Crystal & Space group & Theory & Splitting of the top two valence bands [eV] \\
\hline
calcium indium sulfide Ca2InS4 & P-1, no. 2 & r2SCAN meta-GGA & 0.00 \\